DFT results

Compound  Symmetry  System  Functional  Remark  Result
HgO  P3221  Se substituting for Hg, 1 in 12  r2SCAN+rVV10  -  substitutional energy 1.14 eV
GaTe  R3m  -  r2SCAN+SOC  The undoped crystal's own electrons and holes change the coefficient by 10 μV/K or more up to 10¹⁸ per cm³ at 600 K and up to 10¹⁹ at 900 K, and the second set's often at heavier doping and lower temperature too. Those values hang on the gap, and on giving electrons and holes the same relaxation time. r2SCAN usually makes a gap too narrow. HSE06 gives these bands a gap of 0.87 eV  intrinsic electron or hole concentration at 300 K 2.3e+14 cm^-3; intrinsic electron or hole concentration at 600 K 1.3e+17 cm^-3; intrinsic electron or hole concentration at 900 K 1.5e+18 cm^-3